Calculated properties

cinnabar HgTe was studied in PET-OMat-S (machine-learned potential), where its unit cell volume equals 202.8 Å³, its number of atoms in the cell equals 6 and its volume per atom equals 33.80 Å³.

BaFeTe3 [P1] was studied in DFT-r2SCAN, where its unit cell volume equals 2401 Å³, its number of formula units Z equals 14 and its volume per atom equals 34.30 Å³.

NaLiTi$_3$(CN$_2$)$_3$N$_2$ [Cm] was studied in DFT-r2SCAN, where its unit cell volume equals 349.4 Å³ and its number of atoms in the cell equals 32.

HfNbGe2O8 [I-4] was studied in MACE-MPA-0 (machine-learned potential), where its cell volume (24 atoms) equals 250.1 Å³ and its volume per atom equals 10.42 Å³.

PbCd3Te4 [R3m] was studied in DFT-PBEsol, where its unit cell volume (hexagonal axes) equals 885.3 Å³, its number of formula units Z equals 3 and its volume per atom equals 36.89 Å³.

Nb$_4$Ru$_2$CN [P$\bar{3}$m1] was studied in RPBE, where its unit cell volume equals 113.8 Å³ and its number of formula units Z equals 1.

HfN [P6$_3$mc] was studied in DFT-PBEsol, where its unit-cell volume (4 atoms) equals 57.48 Å³.

Within PBE+D3, LaAgGa3 [I-4m2] is found to have a unit-cell volume (10 atoms) of 204.2 Å³ and a volume per atom of 20.42 Å³.

CaBe2Ge2-type BaPt$_2$As$_2$ was studied in DFT-r2SCAN, where its volume of the unit cell equals 210.7 Å³, its number of atoms in the cell equals 10 and its volume per atom equals 21.07 Å³.

PF$_3$·2HF [P1] was studied in r2SCAN+rVV10, where its cell volume V (8 atoms) equals 98.56 Å³ and its volume per atom equals 12.32 Å³.

Within DFT-r2SCAN, PbLa$_2$Mo$_4$O$_{16}$ [C2] is found to have a unit cell volume (46 atoms) of 690.9 Å³.

ordered PbHf$_{0.5}$Ti$_{0.5}$O$_3$ [I4/m] was studied in PET-OMat-S (machine-learned potential), where its unit cell volume (20 atoms) equals 266.2 Å³.

Within DFT-PBEsol, LaRhPtSi2 [P4/nmm] is found to have a unit cell volume (10 atoms) of 175.0 Å³.

LaCo [P21/m] was studied in DFT-HSE06, where its unit cell volume equals 93.07 Å³ and its number of atoms in the cell equals 4.

BaAg$_2$SiTe$_3$Se [Cm] was studied in r2SCAN+rVV10, where its volume of the unit cell equals 480.6 Å³ and its number of atoms in the cell equals 16.

ordered Ga$_{0.4}$Al$_{0.6}$As [I$\bar{4}$m2] was studied in PBE+D4, where its cell volume (20 atoms) equals 455.9 Å³.

Within optB88-vdW, ordered Na$_{0.5}$Li$_{0.5}$O [P$\bar{6}$m2] is found to have a unit cell volume of 44.20 Å³ and a number of atoms in the cell of 4.

BiSbTe$_3$ [P2/m] was studied in r2SCAN+D3(BJ), where its cell volume equals 339.2 Å³ and its number of atoms in the cell equals 10.

Mn$_2$Co$_2$N [Cmmm] was studied in PET-OMat-S (machine-learned potential), where its cell volume equals 102.3 Å³ and its number of atoms in the cell equals 10.

Within r2SCAN+rVV10, PtSn$_2$O$_6$ [P4$_2$/mnm] is found to have a unit cell volume of 209.2 Å³ and a number of atoms in the cell of 18.

NaAlF$_4$ [Cmcm] was studied in r2SCAN+rVV10, where its unit cell volume (Z = 4) equals 279.8 Å³.

Within DFT-r2SCAN, LiMgWPd9 [I4/mmm] is found to have a cell volume V of 713.0 Å³ and a number of atoms in the cell of 48.

Hg16Cd15MoO16Se16 [P1] was studied in DFT-r2SCAN, where its volume of the conventional unit cell (Z = 1) equals 1388 Å³.

Within r2SCAN+U, Cs2CuPu3O12 [P-1] is found to have a unit cell volume of 311.9 Å³ and a number of atoms in the cell of 18.